DFT results

Crystal & Space group & Theory & Result \\
\hline
Ni2AlGe3 & C2221 & SevenNet-l3i5 (machine-learned potential) & volume of the unit cell (Z = 4) 356.6 Å³ \\
Ag8GeAs7Se16 & P-1 & r2SCANh & volume of the conventional unit cell 707.5 Å³; number of atoms in the cell 32 \\
ferroelectric LiTaO3 & R3c & DFT (PBEsol) & conventional cell volume (hexagonal axes) 315.0 Å³; number of atoms in the cell 30 \\
LaCuO3 & R-3c & PET-MAD-S 1.6 (machine-learned potential) & cell volume V (hexagonal axes, 30 atoms) 340.8 Å³ \\
InGa5N6 & Cm & PET-OMAD-S (machine-learned potential) & unit cell volume (24 atoms) 288.6 Å³ \\
Rb3U2NpTe6 & C2/m & r2SCAN+rVV10 & unit cell volume (Z = 2) 935.3 Å³; volume per atom 38.97 Å³ \\
DyMnO3 & Pnma & r2SCAN+U & unit cell volume 226.4 Å³; number of atoms in the cell 20 \\
Ca2TaSnO6 & P4/mmm & PET-OMAD-S (machine-learned potential) & unit cell volume 129.3 Å³; number of formula units Z 1; volume per atom 12.93 Å³ \\
La2Pd4AuGe3 & P-4m2 & DFT (r2SCAN) & conventional cell volume 199.0 Å³; number of formula units Z 1 \\
YMnFe & Imma & DFT (r2SCAN) & volume of the unit cell 220.3 Å³; number of formula units Z 4 \\
BaTaO3 & Pm-3m & PET-OMat-S (machine-learned potential) & unit-cell volume 70.28 Å³; number of formula units Z 1 \\
Mg6AuIn3 & P21/m & DFT (r2SCAN) & unit cell volume 430.6 Å³; number of formula units Z 2 \\
Li2FeCrO4 & I-4m2 & r2SCAN+U & volume of the conventional unit cell 139.7 Å³; number of formula units Z 2; volume per atom 8.730 Å³ \\
TaMoCo3Al3 & Pmm2 & rVV10 & unit cell volume (Z = 1) 110.7 Å³; volume per atom 13.84 Å³ \\
InBP2 & P-4m2 & DFT (PBE) & volume of the unit cell 72.21 Å³; number of formula units Z 1; volume per atom 18.05 Å³ \\
Ag2RhO2(AsO4) & P-1 & DFT (r2SCAN) & cell volume V (Z = 2) 260.4 Å³ \\
Na5NiSO2 & P4/mmm & DFT (PBEsol) & volume of the conventional unit cell 165.8 Å³; number of atoms in the cell 9 \\
Ti10CoHg6 & P-31m & DFT (PBE) & volume of the conventional unit cell 310.4 Å³; number of atoms in the cell 17 \\
Ba24Ir(BO3)8P7 & P-3m1 & DFT (r2SCAN) & unit cell volume 1424 Å³; number of atoms in the cell 64 \\
ScTiCo4 & F-43m & DFT (PBEsol) & volume of the conventional unit cell (24 atoms) 292.9 Å³; volume per atom 12.20 Å³ \\
GeBi2Te4 & I-4m2 & r2SCAN+rVV10 & volume of the unit cell (Z = 2) 462.7 Å³; volume per atom 33.05 Å³ \\
AlB2-type YB2 & P6/mmm & BLYP & cell volume (3 atoms) 37.32 Å³ \\
BaSrZrTiO6 & Pmm2 & DFT (PBEsol) & cell volume (10 atoms) 134.1 Å³; volume per atom 13.41 Å³ \\
SnSi7 & I-42m & DFT (PBE) & unit cell volume 352.8 Å³; number of formula units Z 2 \\